Cu2MnSn in Fm-3m / r2SCAN / n(Cu 3d) per atom summed over filled states 9.8 / occupied Cu 3d band center relative to the Fermi level -3.88 eV / n(Mn 3d) per atom summed over filled states 5.6 / occupied Mn 3d band center relative to the Fermi level -3.56 eV / n(Sn 5s) per atom summed over filled states 1.5 / occupied Sn 5s band center relative to the Fermi level -8.75 eV
PtIr₃Zr₄ in Pm / r2SCAN / formation energy per atom -1.0 eV per atom
TaZrScO₆ in P4₂nm / r2SCAN / Pugh's ductility index (B/G) 2.11 / longitudinal wave speed c_L 7.47 km s⁻¹ / transverse wave speed c_T 4.03 km s⁻¹ / average sound velocity 4.50 km s⁻¹ / θ_Debye 582 K / minimum lattice thermal conductivity 1.6 W/m-K
MgErRbBr₆ in P312, gap: HSE06, wavelength: 589, thickness: 500 / r2SCAN+rVV10 with independent particles and HSE06's gap, where absorption reaches 1 per μm / E(α = 1 μm⁻¹) 5.56 eV
CaNi2Zn9 in P6/mmm / r2SCAN / unscreened plasma energy of the conduction electrons 5.21 eV / minimum Drude plasma frequency over polarization directions 5.12 eV / lowest bulk plasmon energy 12.22 eV / plasmonic figure of merit −ε′/ε″ at 633 nm 0.03 / solar absorptance of an opaque sample 33 % / daylight transmission at 10 nm thickness 17 %
RuSr₂LiO₆ in I4/m / WC (remark: doubtful) / formation energy per atom -2.1 eV per atom
FeC₆Ge₂N₆ in P-3, P = 2 GPa / HSE06+BSE (remark: doubtful: the cells may differ in a second way, such as a distortion that only some of them made, so their differences needn't come from the stated change) / lowest bright exciton energy 4.316 eV / index of refraction n at a wavelength of 589 nm accounting for electron-hole attraction 2.236
AlAuHf in P-6m2 / r2SCAN / average volume per atom 18 A^3/atom
BiPt₅Co in P4/mmm / r2SCAN / plasma frequency 3.67 eV / rms electron group velocity at E_F 3.81 ×10⁵ m/s / electrical resistivity times electron MFP 15.7 ×10⁻¹⁶ Ω m² / minimum plasma frequency 2.92 eV / max. plasma freq. 3.99 eV / resistivity × MFP along the best axis 13.2 ×10⁻¹⁶ Ω m²
melt-quenched amorphous TiO₂–Bi₂O₃ (94.7 mol% TiO₂, 5.3 mol% Bi₂O₃) / r2SCAN+rVV10 (remark: a learned potential made the glass) / density 4.56 g/cm^3
Cs3Tl2NpBr9 in P-3m1 / r2SCAN+rVV10 / electron density-of-states effective mass 9.2 m_0 / conduction band effective density of states N_c at 300 K 7e+20 cm⁻³ / energy separation to the next conduction band of the same spin 0.00 eV / valence-band hole effective mass 0.86 m_0 / hole DOS mass m_dh 0.81 m_0 / effective valence band density of states (300 K) 1.8e+19 cm⁻³
Cu₄Ti₃Ge₄ in Immm / r2SCAN / magnetic Curie temperature 115 K / molecular-field ordering temperature 143 K / paramagnetic Curie–Weiss temperature 143 K / magnon bandwidth 259 meV
AlMg₂Ca in Cmcm / r2SCAN / n(Al 3p) per atom summed over filled states 3.8 / occupied Al 3p band center relative to the Fermi level -1.72 eV
zircon-type HoAsO₄, interstitial As / r2SCAN with HSE06 band edges / number of unpaired electrons (q = +5) 0.00 / number of unpaired electrons (q = +3) 0.00 / number of unpaired electrons (q = +1) 0.00 / number of unpaired electrons (q = 0) 1 / number of unpaired electrons (q = -1) 0.00
CuPt₃Ba₂Ge₄ in P-4m2 / r2SCAN+SOC / DOS within ~0.4 eV of E_F 0.483 states/eV per atom
Pb₂Nb₂Te in P4/nmm / r2SCAN+rVV10 / formation energy per atom -0.2 eV per atom
Cu₃NiMg₂ in R-3m, (10-11) slab, outermost layer half a layer of Mg, subsurface Cu / r2SCAN / WF 3.9 eV
InZn₃Sr in I4mm / r2SCAN / real permittivity ε′ at 633 nm -8.5 / imaginary dielectric function ε_2(633 nm) 20
Cs2SnIBr5 in I4mm / r2SCAN+rVV10 / VB1–VB2 splitting 0.00 eV
MnLa₄OSe₆ in P6₃mc / r2SCAN shifted to the HSE06 gap / zero-frequency electronic refractive index 2.65 / high-frequency relative permittivity 7.00 / n at 589 nm 2.84 / Δn (long-wavelength limit) 0.032 / Δn at 589 nm 0.046 / ν_d 10
Hg2BeTe3 in Cmc21, interstitial Te / r2SCAN+rVV10 with HSE06 band edges / ZPL position for electron capture by a center of charge +1 1.06 eV / reorganisation energy λ for electron capture by a centre of charge +1 0.33 eV / average phonon energy ⟨ħω⟩ for electron trapping at a defect of charge +1 14 meV / lower limit of the Huang-Rhys parameter for electron capture at q = +1 23.2 / classical electron capture barrier ΔE_b (initial charge +1) 0.40 eV / PL band maximum ħω_max for radiative capture of a CBM electron in charge state +1 0.73 eV
IrCa₂O₄ in P-62m / r2SCAN / net magnetization 0.0 μ_B/atom
FeNi8 in I4/mmm, j: 0.2, double counting: fixed, bands: r2scan, kelvin: 600 / r2SCAN+DMFT at 600 K with J = 0.2 eV and a fixed double counting / relative change in resistivity for a tenfold reduction in the assumed scattering rate 49 %
Ba8PdAgAu2 in P2/m / r2SCAN / Pd-site V_zz -1.38 ×10²¹ V/m² / asymmetry parameter of the electric field gradient at Pd 0.69 / Pd quadrupolar coupling constant C_Q (absolute value) 22.1 MHz / highest ν_NQR(Pd) 6.15 MHz / Ag-site V_zz 2.08 ×10²¹ V/m² / asymmetry parameter of the electric field gradient at Ag 0.40
CoO in F-43m, spins parallel / PBEsol / DOS within ~0.4 eV of E_F 1.171 states/eV per atom / largest on-site spin moment 1.506 μ_B; vs measured: CoO (Fm-3m): ordered moment 3.8 μB (for Co, bulk)
Ag₃Mg₅Ba₂ in Ibam / r2SCAN / average Bader charge of Ba 1.18 e / average Bader charge of Mg 0.77 e / average Bader charge of Ag -2.08 e
cubic TiCaO₃ in Pm-3m / r2SCAN / calculated minimum direct band gap 2.79 eV; vs measured: TiCaO3 (orthorhombic perovskite, Pnma): smallest direct gap 3.5 eV (Gamma-Gamma, approximate)
NbRhSb in Pnma / r2SCAN+rVV10 / formation energy per atom -0.4 eV per atom
SnCu₁₄Ni in Amm2 / r2SCAN / plasma frequency 5.78 eV / rms electron group velocity at E_F 6.81 ×10⁵ m/s / electrical resistivity times electron MFP 10.8 ×10⁻¹⁶ Ω m² / minimum plasma frequency 5.51 eV / max. plasma freq. 5.95 eV / resistivity × MFP along the best axis 10.6 ×10⁻¹⁶ Ω m²
BN(111)B (F-43m)/ZnSiO₃(100) (C2/c) stack / r2SCAN+rVV10 with HSE06 band edges / valence band offset ΔE_v (positive if lower in the substrate) 3.92 eV / conduction band offset ΔE_c (positive if lower in the substrate) 4.17 eV
MnNiPtZn in I-4m2 / r2SCAN / density of states at the Fermi level with spin-orbit coupling 0.19 per eV per atom / cohesive energy with SOC 4.08 eV per atom
PbO₂ in C2/m / r2SCAN (remark: may be too low, without LO-TO splitting) / largest phonon frequency in the Brillouin zone 647 cm^-1